According to CHGNet 0.3.0 (machine-learned potential), Ag (silver) (Im$\bar{3}$m) has a conventional cell volume of 36.02 Å³ and a number of atoms in the cell of 2.